Calculated properties

crystal  functional  remark  spin magnetic moment μ$_S$ on the iron atom [μB]
filled skutterudite PrFe$_4$P$_{12}$  DFT-PBEsol  4f moments left out  0.00